Computed values

N at the O position in tetragonal BTO (2c site (0.5, 0, 0.52)) was studied in HSE06 (remark: By its imaginary polar vibration the perfect crystal would distort at 0 K, and these numbers are for the undistorted form), where its ε(3+/2+) − E_v equals 1.33 eV and its E_c − ε(3+/2+) equals 2.02 eV.
N on Se's site in Ag2SnSe2S in Cmc21 was studied in DD-RSH-CAM, where its ε(0/-) − E_v equals 0.67 eV and its E_c − ε(0/-) equals 0.40 eV.